Computed values

At the r2SCAN+rVV10 level, In2PdRh [#123] shows a volume of 16.7 Å^3/atom. According to r²SCAN, LaMgZn17 [R3m] has an intraband plasma frequency of 3.92 eV, an RMS Fermi velocity of 6.58 ×10⁵ m/s, a ρλ of 22.3 ×10⁻¹⁶ Ω m², a minimum plasma frequency of 3.63 eV, a Drude plasma energy (maximum over directions) of 4.06 eV and a ρλ along the most favorable axis of 20.9 ×10⁻¹⁶ Ω m². According to r²SCAN, kappa-Al2O3 (at 300 kelvin) has a cubic force at classical thermal amplitudes (% of harmonic) of 11, a Γ_4ph as a percentage of Γ_total for heat-carrying phonons of 11 and a coherence contribution to lattice thermal conductivity in percent of 12. According to r²SCAN, Cu3ErPb2Sr2O8 [#123] has a crystallographic density D_x of 7.88 g/cm3. According to r2SCAN with hybrid band edges, the 4H-SiC/a-Sn0.9Si0.1O2 interface (remark: a learned potential made the glass) has a hole tunneling barrier of 2.313 eV. At the r²SCAN level, the (0001) surface of RhCu3Ga3 [P63/m] (4.1 Å film) shows a WF of 4.49 eV. At the r2SCAN+rVV10 level, MgTe [#166] shows a specific heat c_v at 298 K of 0.309 J/(g K). According to r²SCAN, Ga2Sr6N [#225] has a net magnetic moment μ of 0.28 μB per atom. At the HSE06 level, RhCoNaF6 [#149] shows a computed energy band gap of 4.18 eV. At the r²SCAN level, BiNaF6 [#148] shows a phonon free energy at 50 K of 46 meV atom⁻¹, a phonon free energy at 100 K of 42 meV atom⁻¹, a phonon free energy at 200 K of 24 meV atom⁻¹, a phonon free energy at 298 K of -2 meV atom⁻¹, a phonon free energy at 600 K of -123 meV atom⁻¹ and a phonon free energy at 1000 K of -341 meV atom⁻¹. According to r²SCAN, Ca2Rh4InGe3 [P-4m2] has a density of states at the Fermi level of 0.42 per eV per atom. According to r²SCAN, a (101)-oriented GaTh2 surface [#140] (Th-terminated, with Ga beneath) has an E_surf of 1.27 J/m². At the r²SCAN level, MgCeNa2S4 [#10] shows a formation energy from the elements of -1.74 eV atom⁻¹. According to HSE06+SOC, free carriers (electrons) in SnCdTl2Te4 [#121] has a Seebeck coefficient α for a doping density of 1e+18/cm³ at 600 K of -565 uV/K, a Seebeck coefficient α for a doping density of 1e+19/cm³ at 600 K of -372 uV/K, a Seebeck coefficient α for a doping density of 1e+20/cm³ at 600 K of -191 uV/K and a Seebeck coefficient α for a doping density of 1e+21/cm³ at 600 K of -60 uV/K. At the PBEsol+DMFT level, WNbC2 [Amm2] shows a long-time d-shell moment in the paramagnet (maximum over sites) of 0.122 μB, a max. instantaneous d moment of 1.659 μB and a quasiparticle mass renormalization of 1.054. At the r²SCAN level, VTa12 [#166] shows a formation energy from the elements of 0.08 eV atom⁻¹.